DFT results

Formula & Space group & System & Method & Result & measured \\
\hline
cubic BaF2 & #225 & 5 GPa & DFT (PBEsol) & average electron effective mass 0.47 m₀ & - \\
Ti3O4F4 & #6 & - & r2SCAN meta-GGA & volume per atom 13.3 Å³/atom & - \\
Sc5Y2Cl10 & #8 & - & r2SCAN meta-GGA & density 2.82 g/cm³; energy relative to competing phases 31 meV/atom; cohesive energy per atom 4.43 eV atom⁻¹; density of states at the Fermi level 0.23 per eV per atom & - \\
CeZr3 & Pm-3m & - & DFT (PBE) & net magnetic moment μ 0.00 Bohr magnetons per atom & - \\
RbIF2 & #166 & - & r²SCAN+rVV10 & density 4.44 g/cm³; cohesive energy per atom 2.99 eV atom⁻¹ & - \\
HfSiS & #129 & - & r²SCAN+rVV10, from the optical spectrum & conduction-electron plasma energy 2.88 eV & - \\
Se4SCl2 & #1 & - & r²SCAN+rVV10 & volume per atom 27.2 Å³/atom & - \\
C15 HfZn2 & Fd-3m & - & r2SCAN meta-GGA & ρ(300 K) 55.3 micro-ohm cm & - \\
Rh3PdSi4 & R3 & no spin & r2SCAN meta-GGA & formation energy -0.69 eV atom⁻¹ & - \\
CsAlS2 & C2/c & - & DFT (PBE) & net magnetic moment μ 0.00 Bohr magnetons per atom & - \\
ZnBeFe4V2 & #166 & - & DFT (PBEsol) & net magnetic moment μ 0.21 Bohr magnetons per atom & - \\
NH4Sn2I5 & #23 & - & r2SCAN meta-GGA & density 3.31 g/cm³; energy relative to competing phases 83 meV/atom; cohesive energy per atom 2.67 eV atom⁻¹ & - \\
SrPd2Be2 & Fddd & - & DFT (PBE) & net magnetic moment μ 0.00 Bohr magnetons per atom & - \\
ScVO2(SeO3)2 & P21/c & - & r²SCAN+rVV10 & net magnetic moment μ 0.00 Bohr magnetons per atom & - \\
KNaFeO5P & #40 & - & r2SCAN meta-GGA & formation energy -2.21 eV atom⁻¹ & - \\
Y3Mn5O12 & Pm & - & r2SCAN meta-GGA & density 5.16 g/cm³; energy relative to competing phases 38 meV/atom; cohesive energy per atom 5.89 eV atom⁻¹ & - \\
Ti3NbCN3 & R3m & - & r2SCAN meta-GGA & volume per atom 10.0 Å³/atom & - \\
FeYSi & #129 & NSP calculation & r2SCAN meta-GGA & density 5.44 g/cm³; cohesive energy per atom 4.98 eV atom⁻¹; density of states at the Fermi level 0.773 per eV per atom & - \\
Ti2AlCsO6 & #71 & - & r²SCAN+rVV10 & incompressibility 86 GPa & - \\
AuRbS & #15 & - & HSE06 hybrid DFT & computed lowest direct bandgap 2.82 eV & - \\
CoS & #216 & double counting: following, kelvin: 600 & PBEsol+DMFT at 600 K & magnetic-ion share of the DMFT DOS at the gap edge where that share is smaller (0 if gapless or if a wide band sets the gap) 54 % & - \\
GaLaBaO4 & #62 & - & HSEsol & formation energy -2.88 eV atom⁻¹ & - \\
ZrInH & P-6m2 & - & r2SCAN meta-GGA & formation energy -0.50 eV atom⁻¹ & - \\
BiBa3N & #160 & - & HSE06 hybrid DFT & computed lowest direct bandgap 0.95 eV & - \\
LiPt3 & Pm-3m & - & SCAN & volume per atom 13.8 Å³/atom & - \\
BiPb2TlTe4 & #65 & - & r²SCAN+rVV10 & net magnetic moment μ 0.00 Bohr magnetons per atom & - \\
Na2SiSe3 & #2 & - & HSE06 hybrid DFT & computed lowest direct bandgap 3.19 eV & - \\
Nb2Be3Al & R-3m & - & r2SCAN meta-GGA & volume per atom 12.7 Å³/atom & - \\
PbF4 & #139 & - & r2SCAN meta-GGA & density 6.40 g/cm³; cohesive energy per atom 3.31 eV atom⁻¹ & density 6.7 g/cm³, cohesive energy 3.02 eV per atom (heats of formation) \\
ZnCu2SiS4 & #31 & - & r²SCANh & computed lowest direct bandgap 2.53 eV; density 4.03 g/cm³; energy relative to competing phases -22 meV/atom & smallest direct gap 3.48 eV (wurtz-stannite, single crystal, E parallel to c, extrapolated to 0 K, piezoreflectance), density 3.97 g/cm³ (orthorhombic wurtz-stannite, calculated from X-ray cell) \\
PdRhTe2 & P-3m1 & (10-10) surface & learned potential, on a structure that it relaxed and DFT didn't & E_ads(C) (MLIP relaxation and energy) 3.78 eV; energy of adsorption of CH3 from a machine-learning force field (MLFF) at the MLFF-relaxed geometry 0.85 eV; ΔE_ads(C) − ΔE_ads(CH3) (MLIP energies, MLIP-relaxed geometry) 2.93 eV & - \\
TiK3Cl2F4 & #119 & - & r²SCAN+U & site magnetic moment (max.) 0.70 μB; net magnetization 0.00 T; energy gain of the FM state over the most stable alternative spin configuration -24 meV per magnetic atom & - \\